Calculated properties

TaIr (P4/mmm) was studied in r2SCAN, where its density equals 19.57 g/cm3, its average nearest-neighbour interatomic distance equals 2.796 Å, its lattice parameter along the a axis equals 2.869 Å, its c equals 3.848 Å and its mean distance between the tantalum site and the 12 closest atoms equals 2.820 Å.
monoclinic Nb6C5 (C2/m) was studied in r2SCAN, where its density equals 7.62 g/cm3, its energy relative to competing phases equals -66 meV atom⁻¹, its cohesive energy (E_coh) equals 7.66 eV/atom and its D(E_F) equals 0.36 per eV per atom.
Within r2SCAN, MoRu (Cmmm) is found to have a density of 11.19 g/cm3, an energy relative to competing phases of 47 meV atom⁻¹, a cohesive energy (E_coh) of 5.95 eV/atom and a D(E_F) of 0.47 per eV per atom.
Within r2SCAN+rVV10, amorphous Zn48Sn28Si18In6 oxide (remark: a learned potential made the glass) is found to have a density of 5.396 g/cm3, an elastic modulus of 94.660 GPa, a ⟨CN_cation⟩ of 4.795, an average bond length d_avg of 1.977 Å and a formation energy of -1.936 eV/atom.
GaGeSe (P-3m1) was studied in r2SCAN+D4, where its density equals 5.07 g/cm3 and its energy relative to competing phases equals 15 meV atom⁻¹.
Within r2SCAN, Hf5ZrN6 (C2/m) is found to have a density of 12.68 g/cm3, an energy relative to competing phases of 40 meV atom⁻¹, a cohesive energy (E_coh) of 7.46 eV/atom and a D(E_F) of 0.29 per eV per atom.
Within r2SCAN, ordered Cs0.5Li0.5CaReO5 (P4/nmm) is found to have a density of 4.62 g/cm3, an energy relative to competing phases of 40 meV atom⁻¹ and a cohesive energy (E_coh) of 5.46 eV/atom.
Within r2SCAN+rVV10, amorphous aluminum hafnium titanium oxide (Hf/(Al+Hf+Ti) = 0.34, Ti/(Al+Hf+Ti) = 0.1) (remark: a learned potential made the glass) is found to have a density of 5.858 g/cm3, an elastic modulus of 151.897 GPa, a ⟨CN_cation⟩ of 5.381, an average bond length d_avg of 1.950 Å and a formation energy of -3.411 eV/atom.
Ga3SbSTe5 (R3m) was studied in r2SCAN+D3(BJ), where its density equals 6.242 g/cm3, its average nearest-neighbour interatomic distance equals 2.762 Å, its lattice parameter along the a axis equals 3.977 Å and its c equals 58.33 Å.
Within r2SCAN, YPaO4 (I41/amd) is found to have a density of 8.26 g/cm3, an energy relative to competing phases of -156 meV atom⁻¹ and a cohesive energy (E_coh) of 7.66 eV/atom.
Within HSE06, CaCdSi2O6 (P4/mmm) (2 + 2 superlattice) is found to have a density of 5.560 g/cm3, an average nearest-neighbour interatomic distance of 1.931 Å, a lattice parameter along the a axis of 3.570 Å, a c of 14.28 Å, an average distance from Ca to its 12 nearest neighbors of 2.522 Å and an average distance from Cd to its 12 nearest neighbors of 2.527 Å.
Within r2SCAN, Gd2BiO2 (I4/mmm) is found to have a density of 8.85 g/cm3.